DFT results

rhombohedral SrBiFeTiO6 (R3) by r²SCAN+U → C11 257 GPa, C12 108 GPa, C13 52.4 GPa, C33 186 GPa, C44 55.5 GPa, C14 18.9 GPa
triclinic C2H10Ga2Ge4N2O12 (P-1) by r²SCAN+rVV10 → C24 3.4 GPa, C25 5.3 GPa, C26 3.7 GPa, C34 -6.7 GPa, C35 37.4 GPa, C36 6.3 GPa
orthorhombic Rh4ZnAl3 (Pmmm) by r2SCAN → C11 358 GPa, C12 139 GPa, C13 139 GPa, C22 368 GPa, C23 124 GPa, C33 367 GPa
monoclinic Ag3Fe(AsO4)2 (C2/m) by r²SCAN+U → C44 6.2 GPa, C55 26.2 GPa, C66 -6.6 GPa, C15 11.7 GPa, C25 4.3 GPa, C35 1.6 GPa
tetragonal HfTiRu2 (P4/mmm) by r2SCAN → C11 422 GPa, C12 108 GPa, C13 118 GPa, C33 423 GPa, C44 86.5 GPa, C66 86.4 GPa
tetragonal MgCd4Se5 (I-4) by r²SCAN+rVV10 → C11 69.2 GPa, C12 42.7 GPa, C13 47.7 GPa, C33 64.1 GPa, C44 22.3 GPa, C66 17.2 GPa
monoclinic Ta8Nb2Au (C2/m) by r2SCAN → C46 1.6 GPa
Mn4AsP3 (Pmm2) by r2SCAN → C55 44.2 GPa, C66 80.0 GPa
Sc3NiAl3Sn2 (P-62m) by r2SCAN → C11 139 GPa, C12 63.9 GPa, C13 55.4 GPa, C33 171 GPa, C44 74.7 GPa
rhombohedral Cu3MgFe2O8 (R-3m) by r²SCAN+U → C11 284 GPa, C12 157 GPa, C13 130 GPa, C33 301 GPa, C44 56.9 GPa, C14 23.1 GPa
Nb2Te9 (P-1) by r²SCAN+rVV10 → C11 43.2 GPa, C12 10.8 GPa, C13 12.6 GPa, C22 30.5 GPa, C23 17.7 GPa, C33 37.5 GPa
Sc5Rh6Al (Immm) by r2SCAN → C44 65.1 GPa, C55 82.0 GPa, C66 63.9 GPa